First-principles data

compound & space group & theory & remark & bulk modulus [GPa] \\
\hline
ordered MgSe$_{0.5}$S$_{0.5}$ & R$\bar{3}$m & r2SCAN meta-GGA & - & 72 \\
AuNi$_4$Sc & F$\bar{4}$3m & r2SCAN meta-GGA & - & 179 \\
MoCu$_8$Tl$_{23}$IBr$_{47}$ & P1 & r²SCAN+U+rVV10 & - & 30 \\
SnTiMnO$_6$ & P4$_2$nm & r²SCAN+U & - & 226 \\
Ta$_3$Zr$_8$SbO$_{26}$ & C2 & r2SCAN meta-GGA & - & 205 \\
V4Ir5Ga & P4/mmm & r2SCAN meta-GGA & - & 268 \\
Sc$_2$ZnS$_4$ & Imma & r2SCAN meta-GGA & - & 64 \\
SnGe4S2Te3 & Cm & SevenNet-0 (machine-learned potential) & doubtful: it relaxed to a cell whose proportions differ from the given one's by over 8% & 29 \\